DFT results

## Ta3VP4 (P6_3/mmc)
r²SCAN results
conventional cell volume (Z = 2): 247.8 Å³

## TiMoN (R3m)
GGA-PBEsol results
cell volume V (hexagonal axes): 107.4 Å³
number of formula units Z: 3

## In3V2NiSe6 (P-62m)
HSE results
cell volume: 273.9 Å³
number of atoms in the cell: 12

## YInSc2Al2N6 (C2)
GGA-PBE results
unit cell volume: 274.0 Å³
number of atoms in the cell: 24
volume per atom: 11.42 Å³

## CaSO4 (P-6m2)
r²SCAN results
unit cell volume (6 atoms): 85.74 Å³

## CaAl2Te2S2 (R-3m)
r²SCAN results
cell volume V (hexagonal axes): 609.2 Å³
number of formula units Z: 3

## Ir5Ru3 (P4/mmm)
r2SCAN+rVV10 results
unit cell volume: 110.5 Å³
number of atoms in the cell: 8
volume per atom: 13.82 Å³

## TiMoAl2 (Pmmm)
MACE-MPA-0 (machine-learned potential) results
conventional cell volume: 62.00 Å³
number of atoms in the cell: 4
volume per atom: 15.50 Å³